crystal	symmetry	functional	remark	result
VTa3C4	P21/m, monoclinic	DFT-PBEsol	-	cell volume V 167.9 Å³; number of formula units Z 2; volume per atom 10.49 Å³
Li6UPd12	R-3	DFT (r2SCAN)	-	unit cell volume (hexagonal axes) 851.0 Å³; number of formula units Z 3
Ti2CaO5	Pmmn, orthorhombic	DFT (r2SCAN)	-	unit cell volume 205.1 Å³; number of atoms in the cell 16; volume per atom 12.82 Å³
CrRbH4	P4/mmm, tetragonal	DFT (r2SCAN)	-	volume of the unit cell 75.30 Å³; number of formula units Z 1; volume per atom 12.55 Å³
V2SiO5	I41/amd, tetragonal	DFT (r2SCAN)	-	unit cell volume 357.1 Å³; number of formula units Z 4
Ti3Nd2O9	C2/m, monoclinic	DFT (r2SCAN)	-	unit cell volume (Z = 8) 1374 Å³
Pb3SSe2	P-3m1, trigonal	WC	-	volume of the conventional unit cell 164.4 Å³; number of atoms in the cell 6
LaRhGa3	Cmcm	DFT (r2SCAN)	-	unit cell volume 389.0 Å³; number of atoms in the cell 20
Ag4PdSr	P-6m2, hexagonal	DFT (r2SCAN)	-	unit cell volume (6 atoms) 125.2 Å³; volume per atom 20.87 Å³
WNi2	P6/mmm	MACE-MPA-0 (machine-learned potential)	-	cell volume V 37.10 Å³; number of formula units Z 1; volume per atom 12.37 Å³
ZrCdN2	P3m1, trigonal	DFT (r2SCAN)	-	unit cell volume (4 atoms) 55.60 Å³; volume per atom 13.90 Å³
Sc4BS3	Cmmm, orthorhombic	DFT (r2SCAN)	-	volume of the unit cell 274.9 Å³; number of formula units Z 2; volume per atom 17.18 Å³
InGaAl2O6	Cm	DFT-PBEsol	-	cell volume (20 atoms) 218.8 Å³
Sn2SeTe	R-3m, rhombohedral	PET-OMat-S (machine-learned potential)	-	unit cell volume (hexagonal axes) 362.3 Å³; number of atoms in the cell 12; volume per atom 30.19 Å³
AuZr5Sb3	P63/mcm, hexagonal	DFT (r2SCAN)	-	volume of the unit cell 387.9 Å³; number of formula units Z 2
ZrPt3S8	P-3m1	DFT (LDA)	-	unit cell volume (Z = 1) 218.8 Å³
Cd3HgS2Se2	Pm	PET-OMat-S (machine-learned potential)	-	cell volume V 225.8 Å³; number of formula units Z 1; volume per atom 28.22 Å³
TlPtK	Pnma, orthorhombic	DFT (r2SCAN)	-	conventional cell volume 361.3 Å³; number of formula units Z 4
SnZn2O4	Pbam, orthorhombic	DFT (r2SCAN)	-	unit cell volume (14 atoms) 162.5 Å³
AlWO4	C2/m, monoclinic	MACE-MPA-0+D3(BJ) (machine-learned potential)	doubtful	unit cell volume 251.1 Å³; number of formula units Z 4; volume per atom 10.46 Å³
Ti2ZrHfN4	Pmmm, orthorhombic	DFT (r2SCAN)	-	volume of the unit cell (8 atoms) 86.41 Å³; volume per atom 10.80 Å³
KIO4	I41/a	r²SCAN+rVV10	-	conventional cell volume 397.4 Å³; number of atoms in the cell 24; volume per atom 16.56 Å³
RuCu3K2F12	R-3m, rhombohedral	r²SCAN+U	-	volume of the conventional unit cell (hexagonal axes) 829.4 Å³; number of formula units Z 3
AlCu2Ni	I4/mmm, tetragonal	DFT-PBEsol	-	volume of the unit cell (8 atoms) 92.54 Å³
Ti3SrBa3GeO12	P21, monoclinic	DFT (r2SCAN)	-	volume of the conventional unit cell 495.2 Å³; number of formula units Z 2
GaSb2Se	R3m	vdW-DF-cx	-	conventional cell volume (hexagonal axes) 321.5 Å³; number of formula units Z 3
RbCuZrSe3	Cmcm	vdW-DF3-opt2	-	cell volume (Z = 4) 593.0 Å³
CsCl-type CsBr	Pm-3m, cubic	DFT-PBEsol	-	cell volume (2 atoms) 76.09 Å³
Zn2Hg3Pb3Se8	Cmm2, orthorhombic	DFT (r2SCAN)	-	volume of the unit cell (32 atoms) 994.9 Å³
In4HgNi	Cmmm, orthorhombic	DFT (r2SCAN)	-	unit cell volume (24 atoms) 554.4 Å³
Cs4NiO4	C2/m	PET-OMat-S (machine-learned potential)	-	unit cell volume (Z = 2) 467.5 Å³
Sn3V2Ti3	P63/mcm, hexagonal	DFT (r2SCAN)	-	cell volume (16 atoms) 291.7 Å³